DFT results

We ran DFT-r2SCAN on Ce2YNi2Si2 [R-3m] and found that its ε2^inter(0.5 eV) is 55, its ε2^inter(0.75 eV) is 42, its ε2^inter(1 eV) is 43, its ε2^inter(1.25 eV) is 38, its ε2^inter(1.5 eV) is 31 and its ε2^inter(2 eV) is 24.